| Formula | Symmetry | Functional | Remark | Result |
|---|---|---|---|---|
| tetragonal CaAgSi3 | #107 | optB86b-vdW | - | unit-cell volume 187.5 Å³; number of atoms in the cell 10 |
| cubic CrRu3 | #221 | PBEsol | - | unit cell volume 51.73 Å³; number of formula units Z 1 |
| Ti2Mo2Ru | I4/mmm | r2SCAN | - | cell volume V (10 atoms) 151.6 Å³ |
| orthorhombic PdCoSi2 | #59 | optB88-vdW | - | volume of the conventional unit cell (8 atoms) 106.0 Å³ |
| CoPdNi | P3m1 | SevenNet-0 (machine-learned potential) | - | unit cell volume 37.94 Å³; number of atoms in the cell 3 |
| rocksalt zirconium carbide | - | r2SCAN | - | volume of the unit cell (8 atoms) 104.7 Å³ |
| trigonal Y3BiSe4F4 | #156 | rVV10 | - | cell volume V 238.7 Å³; number of atoms in the cell 12 |
| monoclinic K2YBiS4 | #10 | LDA | - | unit-cell volume (Z = 1) 200.8 Å³; volume per atom 25.10 Å³ |
| triclinic C24H15F6O8PS8 | #2 | HSE06+D3 | - | unit cell volume (62 atoms) 718.1 Å³ |
| triclinic RbH2I3O9 | #1 | r2SCAN | - | unit cell volume 453.3 Å³; number of atoms in the cell 30 |
| monoclinic Al2B2PN3 | #6 | PBEsol | - | unit cell volume 76.78 Å³; number of atoms in the cell 8 |
| W3Mo | P4/nmm | r²SCAN+SOC | - | unit-cell volume 126.8 Å³; number of atoms in the cell 8 |
| CdGa2Se3Te | P1 | PET-OMat-S (machine-learned potential) | - | volume of the unit cell (7 atoms) 201.6 Å³ |
| tetragonal ZnNi2O4 | #88 | r2SCAN | - | unit-cell volume (Z = 4) 273.3 Å³ |
| tetragonal WMoO6 | #85 | PBE | - | unit cell volume 228.1 Å³; number of formula units Z 2; volume per atom 14.26 Å³ |
| monoclinic Ga2AlB2Sb5 | #8 | r²SCAN+D3(BJ) | - | volume of the unit cell 478.7 Å³; number of atoms in the cell 20; volume per atom 23.93 Å³ |
| monoclinic Au2CS3 | #11 | vdW-DF2 | doubtful: it relaxed to a cell whose proportions differ from the given one's by over 8% | conventional cell volume (Z = 2) 290.4 Å³; volume per atom 24.20 Å³ |
| orthorhombic LaSb2 (lanthanum diantimonide) | #63 | CHGNet 0.3.0 (machine-learned potential) | doubtful: it relaxed to a cell whose proportions differ from the given one's by over 8% | unit cell volume 363.0 Å³; number of atoms in the cell 12 |
| Li8AgAuBr6 | Immm | PBEsol | - | conventional cell volume (32 atoms) 636.8 Å³; volume per atom 19.90 Å³ |
| Ir2MnAl | P4/mmm | PBEsol | - | volume of the conventional unit cell (Z = 1) 53.95 Å³; volume per atom 13.49 Å³ |
| Rh2NiZn4 | I4/mmm | optB86b-vdW | - | unit-cell volume (14 atoms) 201.0 Å³; volume per atom 14.35 Å³ |
| La4Zn2O | I4/mmm | r2SCAN | - | cell volume (14 atoms) 377.2 Å³ |
| rhombohedral Co4I3Br9 | #155 | r2SCAN | - | conventional cell volume (hexagonal axes) 1608 Å³; number of formula units Z 3 |
| monoclinic Pd2PSb2Cl | #4 | r2SCAN | - | cell volume V 249.1 Å³; number of atoms in the cell 12; volume per atom 20.76 Å³ |
| monoclinic Cr3F8 | #6 | r²SCAN+U | - | unit-cell volume (22 atoms) 303.4 Å³; volume per atom 13.79 Å³ |
| delafossite LuAgO2 | - | PET-OMat-S (machine-learned potential) | - | unit cell volume (hexagonal axes, 12 atoms) 188.6 Å³; volume per atom 15.72 Å³ |
| tetragonal Li2Ca2AsSb | #99 | PBE | - | volume of the conventional unit cell 182.3 Å³; number of formula units Z 1 |
| orthorhombic ScNbZr2F6 | #38 | r²SCAN+rVV10 | doubtful: the cell's symmetry or starting geometry may have kept it from a lower structure | unit-cell volume (20 atoms) 303.2 Å³; volume per atom 15.16 Å³ |
| orthorhombic MgHgTe2 | #38 | r2SCAN | - | unit cell volume 553.9 Å³; number of formula units Z 4; volume per atom 34.62 Å³ |
| rhombohedral Bi2PS | #166 | PBEsol | - | unit cell volume (hexagonal axes, 12 atoms) 290.7 Å³ |
| orthorhombic Sr2Rh2Cd | #71 | r2SCAN | - | unit cell volume 240.2 Å³; number of atoms in the cell 10 |
| trigonal Ba2CaSe3 | #164 | LDA | - | volume of the conventional unit cell (Z = 1) 185.0 Å³ |